First-principles data

Task: estimate the r2SCAN result for Ba2PCl in R-3m, no. 166.
Answer: formation enthalpy -1.97 eV per atom